r²SCAN+rVV10 run on Na10SrSn12 in I-43m finished: net magnetic moment = 0.00 μB per formula unit
r2SCAN run on Cs3Rb(O2)4 in I-42m (remark: the magnetic order is undecided) finished: net magnetic moment = 0.00 μB per formula unit
r²SCAN+rVV10 run on MnNi2AuN in P4/mmm (remark: other calculations of this phase find no net moment) finished: net magnetic moment = 4.20 μB per formula unit
HSE06 run on ZnBeSi2N4 in I-4 finished: net magnetic moment = 0.00 μB per formula unit
r²SCAN+rVV10 run on LiVS2 in P31m (remark: the magnetic order is undecided) finished: net magnetic moment = 0.67 μB per formula unit
HSE06 run on Cr2CuAgSbS6 in C2 (remark: another spin order may be lower) finished: net magnetic moment = 5.00 μB per formula unit
r2SCAN run on Sr5Ru2N7 in P-1 finished: net magnetic moment = 0.00 μB per formula unit
r2SCAN run on V5P3N in P63/mcm finished: net magnetic moment = 0.00 μB per formula unit